| Formula | Symmetry | Method | Result |
|---|---|---|---|
| monoclinic VNiPt₄ | C2/m, no. 12 | r²SCAN | energy above the convex hull 70 meV atom⁻¹; atomisation energy per atom 5.67 eV per atom; total density of states (TDOS) at E_F 0.91 per eV per atom; γ_bare 12.84 mJ/(mol K²); calculated density 17.33 g/cm3; E_form (SOC) -0.318 eV per atom |
| tetragonal Ti₄IrAl₅ | P4/mmm, no. 123 | PBEsol+DMFT | electronic heat capacity coefficient 28.50 mJ/(mol K²) |
| Mg2VTaN4 | P2/m | PBEsol+DMFT | electronic heat capacity coefficient 44.296 mJ/(mol K²) |
| monoclinic Sr₃TiV₂O₉ | C2, no. 5 | r2SCAN+U | vibrational contribution to the entropy at 50 K 16 J/(mol K); vibrational contribution to the entropy at 100 K 76 J/(mol K); vibrational contribution to the entropy at 200 K 204 J/(mol K); vibrational contribution to the entropy at 298 K 314 J/(mol K); vibrational contribution to the entropy at 600 K 542 J/(mol K); vibrational contribution to the entropy at 1000 K 726 J/(mol K) |